Computed values

Calculations on PrFe2B6 (Immm) with DFT-PBE (remark: 4f moments left out) yield a total magnetic moment of 0.00 μB/formula unit.

Calculations on CsMoBr₃ (No. 15) with r2SCAN+U+rVV10 yield a magnetic moment per formula unit of 0.00 μB.

With DFT-r2SCAN, we obtain for LiAlSn₅ (No. 44) a magnetic moment of 0.00 μB/formula unit.

Calculations on CsMnFeS₃ (No. 20) with DFT-PBE yield a total spin moment of 0.00 μB/formula unit.